PBEsol run on γ-H2CdO2 finished: frequency of the lowest Γ-point optical mode (negative values denote imaginary frequencies) = 72.78 1/cm, orientationally averaged electronic relative permittivity εr,∞ = 3.650, long-wavelength index of refraction (isotropic average) = 1.911 [experiment: H2CdO2 (P-3m1): refractive index 1.7 (at 589 nm, least principal value)]
HSE06+D3 run on trigonal ZnI2 (space group P-3m1) finished: frequency of the lowest Γ-point optical mode (negative values denote imaginary frequencies) = 47.62 1/cm
PBEsol run on InAlB2As4 (space group Pmm2) finished: frequency of the lowest Γ-point optical mode (negative values denote imaginary frequencies) = 54.99 1/cm
PBEsol run on rhombohedral Hf4Mo (space group R-3m) finished: frequency of the lowest Γ-point optical mode (negative values denote imaginary frequencies) = 76.50 1/cm
SevenNet-0 (machine-learned potential) run on chalcopyrite AgInS2 finished: frequency of the lowest Γ-point optical mode (negative values denote imaginary frequencies) = 33.63 1/cm
PBEsol run on cubic RuAgZnSn (space group F-43m) (remark: doubtful: differences from other cells or methods may come from unequal k-meshes, smearings or other settings) finished: frequency of the lowest Γ-point optical mode (negative values denote imaginary frequencies) = 113.8 1/cm
LDA run on cubic Hf3ZrC (space group Pm-3m) finished: frequency of the lowest Γ-point optical mode (negative values denote imaginary frequencies) = 89.86 1/cm
r2SCAN run on stannite Cu2ZnSiTe4 (space group I-42m), -1.5% axial strain in the [110] direction finished: frequency of the lowest Γ-point optical mode (negative values denote imaginary frequencies) = 56.71 1/cm
PBEsol run on AgC2N3 (space group Pnma), +2% biaxial strain in the (001) plane finished: frequency of the lowest Γ-point optical mode (negative values denote imaginary frequencies) = -30.62 1/cm, orientationally averaged electronic relative permittivity εr,∞ = 3.604, long-wavelength index of refraction (isotropic average) = 1.899
PBEsol run on cubic ScRhCuZn (space group F-43m) finished: frequency of the lowest Γ-point optical mode (negative values denote imaginary frequencies) = 125.4 1/cm
r2SCAN run on trigonal Cd3ZnS2Te2 (space group P3m1), at a pressure of 3 GPa finished: frequency of the lowest Γ-point optical mode (negative values denote imaginary frequencies) = 19.08 1/cm
PBEsol run on Ta5V (space group Cmmm) finished: frequency of the lowest Γ-point optical mode (negative values denote imaginary frequencies) = 82.21 1/cm, electron-phonon coupling strength λ = 1.021, conduction-electron mean free path at 300 K = 2.681 nm
PET-MAD-S 1.6+D3(BJ) (machine-learned potential) run on hexagonal Rb2AgAuS2 (space group P-6m2) finished: frequency of the lowest Γ-point optical mode (negative values denote imaginary frequencies) = 40.98 1/cm
HSEsol run on HfNi2Si2 (space group I4/mmm), at 15 GPa finished: frequency of the lowest Γ-point optical mode (negative values denote imaginary frequencies) = 169.0 1/cm
r2SCAN run on trigonal CdHg5S2Te4 (space group P3m1) finished: frequency of the lowest Γ-point optical mode (negative values denote imaginary frequencies) = 13.10 1/cm
PBEsol run on orthorhombic Ta2O5 (space group Cmmm), +1.2% (100) biaxial strain finished: frequency of the lowest Γ-point optical mode (negative values denote imaginary frequencies) = -131.6 1/cm